[r2SCANh] A15 Nb3Sn: volume of the conventional unit cell (8 atoms) = 148.2 Å³